Computed values

triclinic Cu2Ir2Ni7 (P-1); r²SCAN; Cu-site Vzz: -0.52 ×10²¹ V/m²; EFG asymmetry parameter η at the Cu site: 0.73; unsigned quadrupole coupling constant (QCC) of Cu: 2.77 MHz; frequency of the uppermost Cu NQR line: 1.50 MHz
BeGeSb2 (I-42d); r2SCAN+rVV10; Be-site Vzz: -0.022 ×10²¹ V/m²; EFG asymmetry parameter η at the Be site: 0.00; unsigned quadrupole coupling constant (QCC) of Be: 0.028 MHz; frequency of the uppermost Be NQR line: 0.014 MHz; Ge-site Vzz: 0.27 ×10²¹ V/m²; EFG asymmetry parameter η at the Ge site: 0.00
monoclinic NbTaO4 (C2/m); r²SCAN; Ta-site Vzz: -22.1 ×10²¹ V/m²; EFG asymmetry parameter η at the Ta site: 0.31; unsigned quadrupole coupling constant (QCC) of Ta: 1694 MHz; frequency of the uppermost Ta NQR line: 359 MHz; Nb-site Vzz: -8.75 ×10²¹ V/m²; EFG asymmetry parameter η at the Nb site: 0.82
Cs3TlCe2Se6 (C2/m); r2SCAN+rVV10; Tl-site Vzz: 5.25 ×10²¹ V/m²; EFG asymmetry parameter η at the Tl site: 0.63
tetragonal In2Sr5Ge (I4/mcm); r²SCAN; In-site Vzz: -6.95 ×10²¹ V/m²; EFG asymmetry parameter η at the In site: 0.52; unsigned quadrupole coupling constant (QCC) of In: 130 MHz; frequency of the uppermost In NQR line: 21.1 MHz; Ge-site Vzz: 1.42 ×10²¹ V/m²; EFG asymmetry parameter η at the Ge site: 0.00
monoclinic Cr2AlTl3Se6 (C2/m); r²SCAN; Al-site Vzz: 0.34 ×10²¹ V/m²; EFG asymmetry parameter η at the Al site: 0.21; unsigned quadrupole coupling constant (QCC) of Al: 1.19 MHz; frequency of the uppermost Al NQR line: 0.355 MHz; Cr-site Vzz: 0.73 ×10²¹ V/m²; EFG asymmetry parameter η at the Cr site: 0.04
BaCa4Pd2 (Ima2); r²SCAN; Ba-site Vzz: 4.82 ×10²¹ V/m²; EFG asymmetry parameter η at the Ba site: 0.49; unsigned quadrupole coupling constant (QCC) of Ba: 27.5 MHz; frequency of the uppermost Ba NQR line: 14.3 MHz
rhombohedral Ga12InZn6 (R-3m); r²SCAN; Zn-site Vzz: 1.02 ×10²¹ V/m²; EFG asymmetry parameter η at the Zn site: 0.04; unsigned quadrupole coupling constant (QCC) of Zn: 3.00 MHz; frequency of the uppermost Zn NQR line: 0.900 MHz; In-site Vzz: -12.7 ×10²¹ V/m²; EFG asymmetry parameter η at the In site: 0.00
MnFeF5·2H2O (Imma); r2SCAN+U; Mn-site Vzz: -2.38 ×10²¹ V/m²; EFG asymmetry parameter η at the Mn site: 0.73; unsigned quadrupole coupling constant (QCC) of Mn: 19.0 MHz; frequency of the uppermost Mn NQR line: 5.25 MHz; Fe-site Vzz: 3.04 ×10²¹ V/m²; EFG asymmetry parameter η at the Fe site: 0.17
cubic AlIn7As8 (F-43m); r2SCAN+rVV10; Al-site Vzz: 0.00 ×10²¹ V/m²
tetragonal Zn2Au2Sc (I4/mmm); r²SCAN; Sc-site Vzz: 3.94 ×10²¹ V/m²; EFG asymmetry parameter η at the Sc site: 0.00; unsigned quadrupole coupling constant (QCC) of Sc: 20.9 MHz; frequency of the uppermost Sc NQR line: 4.49 MHz; Zn-site Vzz: -3.00 ×10²¹ V/m²; EFG asymmetry parameter η at the Zn site: 0.00
cubic AuMg7 (Fm-3m); r²SCAN; Au-site Vzz: 0.00 ×10²¹ V/m²